DFT results

P2 Sb1 Se6 Tl1 [P21], Cl(Se) center, Wyckoff site 2a, x = 0.09, y = 0.7, z = 0.23 | HSE06 | (-1/+1) transition level above the valence band 1.23 eV | (-1/+1) transition level below the conduction band 0.84 eV
Ag1 O4 S1 [Pnma] | r2SCAN | electron mass parallel to the b-axis 2.2 m₀ | electron effective mass along c 2.5 m₀ | electron effective mass me* along the a direction 3.0 m₀